Computed values

Formula	Symmetry	System	Functional	Defect acceptor level above the VBM (DD-RSH-CAM) [eV]	DD-RSH-CAM depth of the defect's deepest level from the nearer band edge [eV]	DD-RSH-CAM donor ionisation energy E_CBM − E_D of the anion vacancy [eV]
cubic yttrium oxide	Ia-3	point defect Va_O	the study of a defect in DD-RSH-CAM (on r2SCAN's structures)	6.43	2.98	1.90